First-principles data

r²SCAN gives monoclinic calcium triphosphide (space group C2/m) a solar absorptance of an opaque sample of 66 %, a VLT (10 nm film) of 45 %, a width of the photon-energy range with hyperbolic dispersion of 0.00 eV and an avg. Im ε_inter for λ from 800 to 2500 nm of 1.4.
r2SCAN+rVV10 gives monoclinic copper antimony diselenide (space group Pm) a solar absorptance of an opaque sample of 57 %, a VLT (10 nm film) of 31 %, a width of the photon-energy range with hyperbolic dispersion of 0.00 eV and an avg. Im ε_inter for λ from 800 to 2500 nm of 13.